Computed values

[r²SCAN] Ca6Ag5Ga (space group No. 65): Ca-3d N(EF) per eV per Ca atom = 0.60, Ag-4d N(EF) per eV per Ag atom = 0.034, Ga-4s N(EF) per eV per Ga atom = 0.022, Ga-4p N(EF) per eV per Ga atom = 1.06
[r²SCAN] LaAgGaAl2 (space group No. 44): La-5d N(EF) per eV per La atom = 0.51, La-4f N(EF) per eV per La atom = 0.057, Ag-4d N(EF) per eV per Ag atom = 0.048, Ga-4s N(EF) per eV per Ga atom = 0.013, Ga-4p N(EF) per eV per Ga atom = 0.20, Al-3p N(EF) per eV per Al atom = 0.19
[r²SCAN] CeBiOSe2 (space group No. 129): Ce-5d N(EF) per eV per Ce atom = 0.035, Ce-4f N(EF) per eV per Ce atom = 2.90, Bi-6s N(EF) per eV per Bi atom = 0.005, Bi-6p N(EF) per eV per Bi atom = 0.40, O-2p N(EF) per eV per O atom = 0.033, Se-4p N(EF) per eV per Se atom = 0.039
[r²SCAN] Pd5Au (space group No. 12): Pd-4d N(EF) per eV per Pd atom = 1.28, Au-5d N(EF) per eV per Au atom = 0.35
[r²SCAN] RhPdPtCu (space group P4mm): Rh-4d N(EF) per eV per Rh atom = 1.01, Pd-4d N(EF) per eV per Pd atom = 0.46, Pt-5d N(EF) per eV per Pt atom = 0.46, Cu-3d N(EF) per eV per Cu atom = 0.20
[r²SCAN+rVV10] bismuth (Bi) (space group No. 65): Bi-6s N(EF) per eV per Bi atom = 0.041, Bi-6p N(EF) per eV per Bi atom = 0.44
[r²SCAN] Mg2RhGe (space group No. 160): Rh-4d N(EF) per eV per Rh atom = 0.38, Ge-4s N(EF) per eV per Ge atom = 0.036, Ge-4p N(EF) per eV per Ge atom = 0.41
[r²SCAN+rVV10] Rb3Sb2OCl10 (space group No. 139): Sb-5s N(EF) per eV per Sb atom = 0.65, Sb-5p N(EF) per eV per Sb atom = 0.006, O-2p N(EF) per eV per O atom = 0.008, Cl-3p N(EF) per eV per Cl atom = 0.24
[r²SCAN] Ta2Co2Zn (space group No. 127): Ta-5d N(EF) per eV per Ta atom = 0.36, Co-3d N(EF) per eV per Co atom = 0.34, Zn-3d N(EF) per eV per Zn atom = 0.010
[r²SCAN] VRhAl2 (space group P4/mmm): V-3d N(EF) per eV per V atom = 1.76, Rh-4d N(EF) per eV per Rh atom = 0.26, Al-3p N(EF) per eV per Al atom = 0.17
[r²SCAN] ordered Nb2Ga0.5Al0.5 (space group No. 124): Nb-4d N(EF) per eV per Nb atom = 0.75, Ga-4s N(EF) per eV per Ga atom = 0.009, Ga-4p N(EF) per eV per Ga atom = 0.12, Al-3p N(EF) per eV per Al atom = 0.12
[r²SCAN] Li2US3 (space group No. 12): U-6d N(EF) per eV per U atom = 0.065, U-5f N(EF) per eV per U atom = 0.80, S-3p N(EF) per eV per S atom = 0.033